Simulation summary

Task: estimate the HSE06+SOC result for SrYCuTe2S [Cmcm].
Answer: intrinsic thermopower at 600 K with a scattering rate proportional to the density of states -273 μV/K and intrinsic thermopower at 900 K with a scattering rate proportional to the density of states -276 μV/K

Task: estimate the HSE06+SOC result for barium tantalum oxynitride [P4/mmm].
Answer: intrinsic thermopower at 900 K with a scattering rate proportional to the density of states -500 μV/K

Q: What does r2SCAN+SOC give for RbBa4Sb3O [I4/mcm] (remark: The undoped crystal's own electrons and holes change the coefficient by 10 μV/K or more up to 10¹⁸ per cm³ at 900 K, and the second set's often at heavier doping and lower temperature too. Those values hang on the gap, and on giving electrons and holes the same relaxation time. r2SCAN usually makes a gap too narrow. HSE06 gives these bands a gap of 1.51 eV)?
A: The intrinsic thermopower at 600 K with a scattering rate proportional to the density of states is 114 μV/K and the intrinsic thermopower at 900 K with a scattering rate proportional to the density of states is -174 μV/K.

Task: estimate the r2SCAN+SOC result for PtHg4 [Im-3m] (remark: The undoped crystal's own electrons and holes change the coefficient by 10 μV/K or more up to 10²¹ per cm³ at 300 K, up to 10²¹ at 600 K and up to 10²¹ at 900 K, and the second set's often at heavier doping and lower temperature too. Those values hang on the overlap, and on giving electrons and holes the same relaxation time. HSE06 gives these bands no gap).
Answer: intrinsic thermopower at 300 K with a scattering rate proportional to the density of states 3 μV/K, intrinsic thermopower at 600 K with a scattering rate proportional to the density of states 6 μV/K and intrinsic thermopower at 900 K with a scattering rate proportional to the density of states 3 μV/K

Q: What does r2SCAN+SOC give for DyNiBi [F-43m] (remark: The undoped crystal's own electrons and holes change the coefficient by 10 μV/K or more up to 10¹⁸ per cm³ at 300 K, up to 10¹⁹ at 600 K and up to 10²⁰ at 900 K, and the second set's often at heavier doping and lower temperature too. Those values, of which some even have their sign reversed, hang on the gap, and on giving electrons and holes the same relaxation time. In the DFT code and without spin-orbit coupling, HSE06 gives these bands a gap of 0.31 eV)?
A: The intrinsic thermopower at 300 K with a scattering rate proportional to the density of states is 400 μV/K, the intrinsic thermopower at 600 K with a scattering rate proportional to the density of states is 204 μV/K and the intrinsic thermopower at 900 K with a scattering rate proportional to the density of states is 133 μV/K.

Task: estimate the r2SCAN+SOC result for BiZnInS4 [Imma] (remark: The undoped crystal's own electrons and holes change the coefficient by 10 μV/K or more up to 10¹⁹ per cm³ at 900 K, and the second set's often at heavier doping and lower temperature too. Those values hang on the gap, and on giving electrons and holes the same relaxation time. r2SCAN usually makes a gap too narrow. HSE06 gives these bands a gap of 1.20 eV).
Answer: intrinsic thermopower at 600 K with a scattering rate proportional to the density of states -652 μV/K and intrinsic thermopower at 900 K with a scattering rate proportional to the density of states -427 μV/K

Q: What does r2SCAN+SOC give for Ga2S3 [R-3m] (remark: The undoped crystal's own electrons and holes change the coefficient by 10 μV/K or more up to 10¹⁹ per cm³ at 600 K and up to 10²⁰ at 900 K, and the second set's often at heavier doping and lower temperature too. Those values, of which some even have their sign reversed, hang on the gap, and on giving electrons and holes the same relaxation time. r2SCAN usually makes a gap too narrow)?
A: The intrinsic thermopower at 300 K with a scattering rate proportional to the density of states is -865 μV/K, the intrinsic thermopower at 600 K with a scattering rate proportional to the density of states is -447 μV/K and the intrinsic thermopower at 900 K with a scattering rate proportional to the density of states is -308 μV/K.

Task: estimate the r2SCAN+SOC result for YMgIn [P-62m] (remark: The undoped crystal's own electrons and holes change the coefficient by 10 μV/K or more up to 10²⁰ per cm³ at 300 K, up to 10²¹ at 600 K and up to 10²¹ at 900 K, and the second set's often at heavier doping and lower temperature too. Those values, of which some even have their sign reversed, hang on the overlap, and on giving electrons and holes the same relaxation time. r2SCAN can close a real gap. HSE06 gives these bands no gap).
Answer: intrinsic thermopower at 300 K with a scattering rate proportional to the density of states 11 μV/K, intrinsic thermopower at 600 K with a scattering rate proportional to the density of states 16 μV/K and intrinsic thermopower at 900 K with a scattering rate proportional to the density of states 15 μV/K

Task: estimate the HSE06+SOC result for ScAsS3 [Pnma].
Answer: intrinsic thermopower at 900 K with a scattering rate proportional to the density of states -821 μV/K

Task: estimate the HSE06 result for TmRh3C [Pm-3m].
Answer: intrinsic thermopower at 300 K with a scattering rate proportional to the density of states 14 μV/K, intrinsic thermopower at 600 K with a scattering rate proportional to the density of states 14 μV/K and intrinsic thermopower at 900 K with a scattering rate proportional to the density of states 9 μV/K

Q: What does HSE06+SOC give for Sr2Bi2O2S3 [C2/m]?
A: The intrinsic thermopower at 900 K with a scattering rate proportional to the density of states is 500 μV/K.

Task: estimate the r2SCAN+SOC result for cadmium germanium phosphide chalcopyrite.
Answer: intrinsic thermopower at 900 K with a scattering rate proportional to the density of states -670 μV/K

Q: What does r2SCAN+SOC give for In3GaO6 [Cmc2_1] (remark: The undoped crystal's own electrons and holes change the coefficient by 10 μV/K or more up to 10¹⁸ per cm³ at 900 K, and the second set's often at heavier doping and lower temperature too. Those values hang on the gap, and on giving electrons and holes the same relaxation time. r2SCAN usually makes a gap too narrow. HSE06 gives these bands a gap of 2.24 eV)?
A: The intrinsic thermopower at 900 K with a scattering rate proportional to the density of states is -698 μV/K.

Q: What does r2SCAN+SOC give for Ag2Ga2SeS3 [C2]?
A: The intrinsic thermopower at 900 K with a scattering rate proportional to the density of states is -746 μV/K.

Q: What does r2SCAN+SOC give for Ca3PbH2 [Cmcm] (remark: The undoped crystal's own electrons and holes change the coefficient by 10 μV/K or more up to 10¹⁸ per cm³ at 300 K, up to 10¹⁹ at 600 K and up to 10²⁰ at 900 K, and the second set's often at heavier doping and lower temperature too. Those values, of which some even have their sign reversed, hang on the gap, and on giving electrons and holes the same relaxation time. r2SCAN usually makes a gap too narrow. HSE06 gives these bands a gap of 0.26 eV)?
A: The intrinsic thermopower at 300 K with a scattering rate proportional to the density of states is -152 μV/K, the intrinsic thermopower at 600 K with a scattering rate proportional to the density of states is -137 μV/K and the intrinsic thermopower at 900 K with a scattering rate proportional to the density of states is -136 μV/K.

Q: What does r2SCAN+SOC give for SmAlGe [I4_1md] (remark: The undoped crystal's own electrons and holes change the coefficient by 10 μV/K or more up to 10²⁰ per cm³ at 300 K, up to 10²⁰ at 600 K and up to 10²¹ at 900 K, and the second set's often at heavier doping and lower temperature too. Those values, of which some even have their sign reversed, hang on the overlap, and on giving electrons and holes the same relaxation time. r2SCAN can close a real gap. In the DFT code and without spin-orbit coupling, HSE06 gives these bands no gap)?
A: The intrinsic thermopower at 300 K with a scattering rate proportional to the density of states is 7 μV/K, the intrinsic thermopower at 600 K with a scattering rate proportional to the density of states is 11 μV/K and the intrinsic thermopower at 900 K with a scattering rate proportional to the density of states is 14 μV/K.

Task: estimate the HSE06+SOC result for Si2BAs [I-42d].
Answer: intrinsic thermopower at 600 K with a scattering rate proportional to the density of states -84 μV/K and intrinsic thermopower at 900 K with a scattering rate proportional to the density of states -106 μV/K

Q: What does r2SCAN+SOC give for La2Pd2O5 [P4_2/m] (remark: The undoped crystal's own electrons and holes change the coefficient by 10 μV/K or more up to 10¹⁸ per cm³ at 900 K, and the second set's often at heavier doping and lower temperature too. Those values hang on the gap, and on giving electrons and holes the same relaxation time. r2SCAN usually makes a gap too narrow. HSE06 gives these bands a gap of 2.84 eV; The holes are so heavy that they may hop rather than move in bands, which the calculation assumes)?
A: The intrinsic thermopower at 900 K with a scattering rate proportional to the density of states is -790 μV/K.

Q: What does HSE06+SOC give for Sb4Se3S3 [P2_1/m]?
A: The intrinsic thermopower at 900 K with a scattering rate proportional to the density of states is -785 μV/K.

Q: What does HSE06+SOC give for SiAsTe3 [R-3]?
A: The intrinsic thermopower at 600 K with a scattering rate proportional to the density of states is -696 μV/K and the intrinsic thermopower at 900 K with a scattering rate proportional to the density of states is -419 μV/K.

Task: estimate the r2SCAN+SOC result for ThB6 [Pm-3m] (remark: The undoped crystal's own electrons and holes change the coefficient by 10 μV/K or more up to 10²¹ per cm³ at 300 K, up to 10²¹ at 600 K and up to 10²¹ at 900 K, and the second set's often at heavier doping and lower temperature too. Those values, of which some even have their sign reversed, hang on the overlap, and on giving electrons and holes the same relaxation time. r2SCAN can close a real gap).
Answer: intrinsic thermopower at 300 K with a scattering rate proportional to the density of states 6 μV/K, intrinsic thermopower at 600 K with a scattering rate proportional to the density of states 11 μV/K and intrinsic thermopower at 900 K with a scattering rate proportional to the density of states 17 μV/K

Task: estimate the HSE06+SOC result for Bi2Se2S [R-3m].
Answer: intrinsic thermopower at 300 K with a scattering rate proportional to the density of states -143 μV/K, intrinsic thermopower at 600 K with a scattering rate proportional to the density of states -117 μV/K and intrinsic thermopower at 900 K with a scattering rate proportional to the density of states -101 μV/K

Q: What does HSE06+SOC give for Cu2HgSiS4 [I-42m]?
A: The intrinsic thermopower at 900 K with a scattering rate proportional to the density of states is -853 μV/K.

Task: estimate the r2SCAN+SOC result for CuNbS3 [Pnma] (remark: The undoped crystal's own electrons and holes change the coefficient by 10 μV/K or more up to 10¹⁹ per cm³ at 600 K and up to 10²⁰ at 900 K, and the second set's often at heavier doping and lower temperature too. Those values hang on the gap, and on giving electrons and holes the same relaxation time. r2SCAN usually makes a gap too narrow).
Answer: intrinsic thermopower at 300 K with a scattering rate proportional to the density of states 350 μV/K, intrinsic thermopower at 600 K with a scattering rate proportional to the density of states 152 μV/K and intrinsic thermopower at 900 K with a scattering rate proportional to the density of states 57 μV/K